First-principles data

Task: estimate the r2SCAN shifted to the HSE06 gap result for F₆RhZn (R3̄).
Answer: theoretical onset above band gap 0.04 eV, onset of direct absorption at 10 per μm 2.33 eV, direct absorption at 589 nm 0.00 per μm and efficiency of an ideal solar cell 0.5 μm thick by direct absorption 10.2 %